Computed values

Calculations on InAl2P2As (space group I-4m2) (-1.5% biaxial strain in the (001) plane) with PET-OMAD-S (machine-learned potential) yield a volume of 22 Å^3/atom.